Calculated properties

At the HISS level, Hf2PdSb3 (P-4m2, #115) shows a volume of the conventional unit cell (Z = 1) of 131.1 Å³ and a volume per atom of 21.86 Å³.
At the GFN1-xTB (tight binding) level, PbGe7 (P3m1, #156) shows a volume of the conventional unit cell of 209.5 Å³ and a number of formula units Z of 1.
According to r2SCAN, TiNb (Cmmm, #65) has a volume of the conventional unit cell of 70.48 Å³ and a number of formula units Z of 2.
According to r²SCAN+rVV10, BiIn2AsS6 (P21, #4) has a volume of the conventional unit cell of 465.6 Å³ and a number of formula units Z of 2.
According to r²SCAN+rVV10, Bi3ScO6 (R-3, #148) has a volume of the conventional unit cell (hexagonal axes) of 946.2 Å³ and a number of atoms in the cell of 60.
According to r2SCAN, Ba2Au5Al5 (Amm2, #38) has a volume of the conventional unit cell of 514.6 Å³, a number of formula units Z of 2 and a volume per atom of 21.44 Å³.
According to r2SCAN, Zr3Ir2Zn (Pmma, #51) has a volume of the conventional unit cell (12 atoms) of 216.7 Å³.
At the MACE-MPA-0 (machine-learned potential) level, Cd2YSbO6 (R3) shows a volume of the conventional unit cell (hexagonal axes) of 409.1 Å³, a number of formula units Z of 3 and a volume per atom of 13.64 Å³.